r²SCAN+rVV10 gives a rhombohedral Bi4Se3(0001)/tetragonal BaSe3(101) junction (remark: this method failed a lab check: work of separation) a work per unit area to separate the interface into two free surfaces of 0.39 J m-2. r²SCAN+rVV10 gives P-4m2 AlGaAs2(112) [zincblende (110)] on P-4m2 InGaP2(112) [zincblende (110)], fit 2 a reversible work per unit area to separate the interface into two free surfaces of 1.88 J m-2, a shortest interatomic distance across the interface of 2.36 Å and an interface dipole of 0.04 eV. r²SCAN+rVV10 gives a cubic Ir(110)/tetragonal Cu2S(102) junction (remark: this method failed a lab check: work of separation) a work per unit area to separate the interface into two free surfaces of 3.08 J m-2. r²SCAN+rVV10 gives a 3C-Ag(100)/cubic CsAu(110) junction, lattice match 2 (remark: this method failed a lab check: work of separation) a work per unit area to separate the interface into two free surfaces of 1.04 J m-2. r²SCAN+rVV10 predicts that a cubic TiW(111) [bcc (111)]/body-centered cubic W(111) junction, lattice match 2 has a work per unit area to separate the interface into two free surfaces of 8.02 J m-2, a shortest interatomic distance across the interface of 2.74 Å and a ΔΦ (TiW relative to W) of 0.199 eV. r²SCAN+rVV10 gives a cubic LaRu2(111)/rhombohedral Al2O3(0001) junction (remark: this method failed a lab check: work of separation) a work per unit area to separate the interface into two free surfaces of 1.97 J m-2. r²SCAN+rVV10 predicts that Fm-3m CaSe(100) on P-4m2 AlInAs2(001) [zincblende (100)] has a work per unit area to separate the interface into two free surfaces of 0.821 J m-2, a shortest interatomic distance across the interface of 3.04 Å and an interface dipole of -1.14 eV. r²SCAN+rVV10 predicts that I4/mmm In(110) on Pnma Co2Si(100), fit 3 has a work per unit area to separate the interface into two free surfaces of 2.98 J m-2, a shortest interatomic distance across the interface of 2.51 Å and a ΔΦ (In relative to Co2Si) of 0.00222 eV. r²SCAN+rVV10 gives a monoclinic CuAl(001)/tetragonal Ni2B(101) junction a work per unit area to separate the interface into two free surfaces of 3.85 J m-2, a shortest interatomic distance across the interface of 2.20 Å and a ΔΦ (CuAl relative to Ni2B) of -0.97 eV. r²SCAN+rVV10 predicts that a tetragonal Ba2ZrO4(001)/tetragonal Ca4Sb2O(001) junction has a work per unit area to separate the interface into two free surfaces of 0.612 J m-2, a shortest interatomic distance across the interface of 2.41 Å and an interface dipole of -2.65 eV. r²SCAN+rVV10 predicts that a cubic SrTe(100)/cubic PbSe(100) junction has a work per unit area to separate the interface into two free surfaces of 0.439 J m-2, a shortest interatomic distance across the interface of 3.20 Å and an interface dipole of -0.405 eV. r²SCAN+rVV10 predicts that Fm-3m CaF2(110) on Fm-3m Rb2S(110) has a work per unit area to separate the interface into two free surfaces of 0.79 J m-2, a shortest interatomic distance across the interface of 2.72 Å and an interface dipole of 0.02 eV. r²SCAN+rVV10 gives Fm-3m Co2MnAl(100) on I-42m Cu2ZnGeSe4(001) (remark: this method failed a lab check: work of separation) a work per unit area to separate the interface into two free surfaces of 2.17 J m-2. r²SCAN+rVV10 gives F-43m GaP(111)B on F-43m GaAs(111)A, fit 3 a reversible work per unit area to separate the interface into two free surfaces of 2.66 J m-2, a shortest interatomic distance across the interface of 2.36 Å and an interface dipole of 0.53 eV. r²SCAN+rVV10 predicts that Fm-3m TiN(100) on P63/mmc Co(0001) has a work per unit area to separate the interface into two free surfaces of 2.43 J m-2, a shortest interatomic distance across the interface of 2.04 Å and a ΔΦ (TiN relative to Co) of -2.23 eV. r²SCAN+rVV10 predicts that Pnma PtGe(001) on F-43m ZnSe(100) (remark: this method failed a lab check: work of separation) has a work per unit area to separate the interface into two free surfaces of 0.976 J m-2. r²SCAN+rVV10 gives a trigonal Nd2O2S(0001)/hexagonal InGaO3(0001) junction a work per unit area to separate the interface into two free surfaces of 1.18 J m-2, a shortest interatomic distance across the interface of 1.93 Å and an interface dipole of -0.881 eV. r²SCAN+rVV10 predicts that a CoAl(110) coating on V-terminated V2AlC(0001) has a reversible work per unit area to separate the interface into two free surfaces of 4.89 J m-2, a min(W_sep, 2γ_metal) of 4.89 J m-2, a wetting angle of 33.8 degrees and an equilibrium interface separation d_eq of 2.12 Å. r²SCAN+rVV10 gives an orthorhombic ThSe2(101)/hexagonal MoSe2(0001) junction, lattice match 2 a work per unit area to separate the interface into two free surfaces of 0.158 J m-2, a shortest interatomic distance across the interface of 3.41 Å and an interface dipole of 0.181 eV. r²SCAN+rVV10 predicts that a cubic Ir(100)/B1 MgO(100) junction (remark: this method failed a lab check: work of separation) has a work per unit area to separate the interface into two free surfaces of 1.09 J m-2. r²SCAN+rVV10 predicts that Pbca ZnSb(001) on P21/c Ba2TiO4(001) has a work per unit area to separate the interface into two free surfaces of 0.72 J m-2, a shortest interatomic distance across the interface of 2.00 Å and an interface dipole of 3.29 eV. r²SCAN+rVV10 gives a tetragonal CdSnP2(100)/cubic CaS(100) junction a work per unit area to separate the interface into two free surfaces of 0.36 J m-2, a shortest interatomic distance across the interface of 2.92 Å and an interface dipole of 0.18 eV. r²SCAN+rVV10 predicts that a hexagonal Sc2O2S(0001)/loellingite FeAs2(001) junction has a work per unit area to separate the interface into two free surfaces of 0.765 J m-2, a shortest interatomic distance across the interface of 2.05 Å and an interface dipole of -0.631 eV. r²SCAN+rVV10 predicts that Fm-3m Pt(110) on Pm-3m CsPbCl3(100), fit 4 (remark: this method failed a lab check: work of separation) has a work per unit area to separate the interface into two free surfaces of 1.12 J m-2. r²SCAN+rVV10 gives a cubic Cs2GeF6(111)/trigonal Pd3P2S8(0001) junction a work per unit area to separate the interface into two free surfaces of 0.0825 J m-2, a shortest interatomic distance across the interface of 3.05 Å and an interface dipole of -0.182 eV. r²SCAN+rVV10 gives a cubic Xe(111)/trigonal BaMg2Bi2(0001) junction a work per unit area to separate the interface into two free surfaces of 0.151 J m-2, a shortest interatomic distance across the interface of 3.62 Å and an interface dipole of -0.309 eV. r²SCAN+rVV10 predicts that P4/mbm YB4(001) on R-3m PdCoO2(0001), fit 3 has a work per unit area to separate the interface into two free surfaces of 4.93 J m-2, a shortest interatomic distance across the interface of 2.14 Å and a ΔΦ (YB4 relative to PdCoO2) of -4.68 eV. r²SCAN+rVV10 gives P-6m2 TaN(10-10) on I4/mmm Bi2O2Te(112) (remark: this method failed a lab check: work of separation) a work per unit area to separate the interface into two free surfaces of 0.48 J m-2. r²SCAN+rVV10 gives a cubic LuPd(100)/TiO2(100) [P42/mnm] junction (remark: this method failed a lab check: work of separation) a work per unit area to separate the interface into two free surfaces of 2.75 J m-2. r²SCAN+rVV10 predicts that a cubic TaC(100)/tetragonal Sn(110) junction has a work per unit area to separate the interface into two free surfaces of 1.21 J m-2, a shortest interatomic distance across the interface of 2.31 Å and a ΔΦ (TaC relative to Sn) of -0.80 eV. r²SCAN+rVV10 gives a rhombohedral Sb2TeSe2(0001)/orthorhombic Ba2ZnSb2(010) junction a work per unit area to separate the interface into two free surfaces of 0.504 J m-2, a shortest interatomic distance across the interface of 3.52 Å and an interface dipole of 1.12 eV. r²SCAN+rVV10 predicts that Fm-3m Pt(111) on Cc Cu2SiS3(010) (remark: this method failed a lab check: work of separation) has a work per unit area to separate the interface into two free surfaces of 2.12 J m-2.